Simulation summary

| compound | symmetry | system | method | full width at half maximum of the defect emission at room temperature [eV] | Huang-Rhys factor of the defect |
|---|---|---|---|---|---|
| ZnH2C4O4 | C2/c | silver substitutional on zinc (Ag_{Zn}) | the study of a defect (r2SCAN, along one configuration coordinate) | 0.56 | 9.9 |